Computed values

| Crystal | Symmetry | System | Method | Absolute Seebeck coefficient S(T = 300 K) at doping level N = 1e+18 cm⁻³ [μV K⁻¹] | Absolute Seebeck coefficient S(T = 300 K) at doping level N = 1e+19 cm⁻³ [μV K⁻¹] | Absolute Seebeck coefficient S(T = 300 K) at doping level N = 1e+20 cm⁻³ [μV K⁻¹] |
|---|---|---|---|---|---|---|
| Ga2SbAs | I-42d | conduction electrons | HSE06 + spin-orbit coupling | -145 | -114 | -81 |